Cu2K3O4 in Cmcm, #63, neutral potassium vacancy (6-fold site), 36-atom simulation cell, with respect to the elemental phases by DFT (PBEsol) -> defect formation energy 1.8 eV
K2AuAsS4 in P21/m, neutral K vacancy (6-fold site), 32-atom cell, from the pure elements by DFT (PBEsol) -> defect formation energy 3.4 eV
Na4CP2O7·2H2O in P-4, #81, neutral phosphorus vacancy, phosphorus chemical potential at its upper limit by r2SCAN+rVV10 -> defect formation energy 7.0 eV
Al5As3Se3 in Pm, neutral Se vacancy (2-fold site), 33-atom cell, from the pure elements by hybrid DFT (HSE06) (remark: doubtful: it includes the strain energy of another functional's geometry) -> defect formation energy 2.6 eV
Zn3Cd3Mg2S8 in Pm, #6, neutral cadmium vacancy (site 2 of 3), 32-atom simulation cell, with respect to the elemental phases by r2SCAN+SOC (remark: doubtful: it includes the strain energy of another functional's geometry) -> defect formation energy 4.6 eV
Ni3Pd3PtFe in P-4m2, #115, neutral platinum on the palladium site (next to 2 Fe, 6 Ni, 2 Pd and 2 Pt), 32-atom simulation cell, with respect to the elemental phases by DFT (PBEsol) -> defect formation energy -0.3 eV
C2H5KN3O4PS in P-1, #2, neutral hydrogen vacancy, 2i site at (0.46, 0.91, 0.88), H-rich conditions by r2SCAN+rVV10 -> defect formation energy 2.7 eV
LaCu4P3 in P4/nmm, neutral La vacancy, La-rich by DFT (r2SCAN) -> defect formation energy 3.7 eV
Pt6Y2P in C2/m, #12, neutral phosphorus interstitial, 36-atom simulation cell, with respect to the elemental phases by DFT (PBEsol) -> defect formation energy 1.1 eV
GaNiRuMg in F-43m, #216, neutral magnesium on the gallium site, 32-atom simulation cell, with respect to the elemental phases by hybrid DFT (HSE06) (remark: doubtful: it includes the strain energy of another functional's geometry) -> defect formation energy 1.2 eV
Al3Mo4 in I4/mmm, #139, neutral molybdenum vacancy (next to 5 Al and 9 Mo), supercell size: 35 atoms, chemical potential limit: Al-rich by DFT-LDA (remark: doubtful: it includes the strain energy of another functional's geometry) -> defect formation energy 2.1 eV
Sc6N5 in C2/m, #12, neutral nitrogen vacancy, nitrogen chemical potential at its upper limit by DFT (r2SCAN) -> defect formation energy 4.7 eV